Computed values

[SOGGA11] triclinic HgZn3Mg4As4 in P1: unit cell volume = 262.2 Å³, number of formula units Z = 1, volume per atom = 21.85 Å³
[r²SCAN] monoclinic Sn3Si2 in Cm: unit cell volume = 573.8 Å³, number of formula units Z = 4
[r²SCAN] trigonal MoTi5N6 in P-3m1: unit cell volume (12 atoms) = 114.7 Å³
[optB88-vdW] cubic ZnNiLa2 in Fm-3m: unit cell volume = 382.7 Å³, number of formula units Z = 4
[HSEsol] monoclinic Zn2P2S6 in C2/m: unit cell volume (20 atoms) = 404.6 Å³
[PBEsol] ceria (CeO2): unit cell volume (Z = 4) = 157.3 Å³, volume per atom = 13.11 Å³
[r²SCAN] tetragonal Zr2AsN in P4/mmm: unit cell volume (4 atoms) = 65.97 Å³
[r2SCAN+D3(BJ)] triclinic C30H12O4 in P-1: unit cell volume (92 atoms) = 870.0 Å³, volume per atom = 9.456 Å³
[vdW-DF3-opt2] cubic CuLaO3 in Pm-3m: unit cell volume = 56.92 Å³, number of formula units Z = 1
[r2SCAN+rVV10] tetragonal SmLa2Si2 in P4/mbm: unit cell volume = 272.2 Å³, number of atoms in the cell = 10, volume per atom = 27.22 Å³
[r²SCAN] paramontroseite VO2 in Pnma: unit cell volume = 126.6 Å³, number of formula units Z = 4
[r2SCAN+rVV10] 1T-SnSe2 in P-3m1: unit cell volume = 79.08 Å³, number of formula units Z = 1, volume per atom = 26.36 Å³
[GAM] hexagonal ordered Ba0.5Sr0.5 in P-6m2: unit cell volume = 121.6 Å³, number of atoms in the cell = 2, volume per atom = 60.79 Å³
[PBEsol] trigonal Ac2C2I in P3121: unit cell volume = 378.0 Å³, number of formula units Z = 3
[PET-OMat-S+D3(BJ) (machine-learned potential)] monoclinic ordered GaTe0.75Se0.25 in Pm: unit cell volume (8 atoms) = 228.4 Å³, volume per atom = 28.55 Å³
[HISS] trigonal PuCs2Br6 in P-3m1: unit cell volume (9 atoms) = 347.7 Å³
[r²SCAN] monoclinic BiMg2Ba4AsSb2 in Pm: unit cell volume (Z = 1) = 371.1 Å³
[PBEsol] trigonal Sn9Si7 in P3m1: unit cell volume = 442.8 Å³, number of formula units Z = 1, volume per atom = 27.67 Å³
[MACE-MPA-0 (machine-learned potential)] In4AsP3 in P-43m: unit cell volume = 219.0 Å³, number of formula units Z = 1
[r²SCAN] rhombohedral AlPd6Ba2Sb in R-3m: unit cell volume (hexagonal axes) = 703.4 Å³, number of formula units Z = 3, volume per atom = 23.45 Å³
[SevenNet-l3i5+D3(BJ) (machine-learned potential)] monoclinic GaInO3 in Cm: unit cell volume (Z = 4) = 244.8 Å³, volume per atom = 12.24 Å³
[HSE06] tetragonal RhIrCuW in I-4m2: unit cell volume (Z = 2) = 109.6 Å³
[PET-MAD-S 1.6 (machine-learned potential)] hexagonal Ni3Mg2P in P63/mmc: unit cell volume (12 atoms) = 150.5 Å³
[PET-OMat-S (machine-learned potential)] monoclinic Mo3Ba2O8 in C2/m: unit cell volume = 424.5 Å³, number of formula units Z = 2
[r²SCAN] ScRh3 in Pm-3m: unit cell volume (Z = 1) = 59.15 Å³, volume per atom = 14.79 Å³
[HSE06] tetragonal Li2RbF3 in I4/mmm: unit cell volume = 148.8 Å³, number of atoms in the cell = 12
[r²SCAN] Sr2PdGe2 in C2/m: unit cell volume = 518.0 Å³, number of formula units Z = 4
[r²SCAN] orthorhombic SnPdNd in Pnma: unit cell volume (12 atoms) = 282.1 Å³
[SevenNet-l3i5 (machine-learned potential)] HfTiB4 in Pmmm: unit cell volume = 55.97 Å³, number of formula units Z = 1
[PET-OMat-S (machine-learned potential)] monoclinic MoVTi2C4 in C2/m: unit cell volume = 158.4 Å³, number of formula units Z = 2, volume per atom = 9.898 Å³
[HSE06] monoclinic MnCu2SiS3Te in Cm (remark: not the ground state): unit cell volume = 332.2 Å³, number of atoms in the cell = 16
[PBEsol] orthorhombic TiHfAl4O10 in Amm2: unit cell volume = 338.8 Å³, number of formula units Z = 2, volume per atom = 10.59 Å³